Computed values

Formula, Symmetry, Theory, Result
CaGaI3, C2/m, PET-OMAD-S (machine-learned potential), unit cell volume (Z = 4) 782.0 Å³; volume per atom 39.10 Å³
Ge3MoN3, P-1, r2SCAN, unit-cell volume 770.6 Å³; number of atoms in the cell 56
monoclinic C6TaTi5, C2/m, r2SCAN, cell volume V (Z = 2) 247.4 Å³
tetragonal BiGa2Rh4SbTa4, I-4, r2SCAN, volume of the unit cell 451.0 Å³; number of formula units Z 2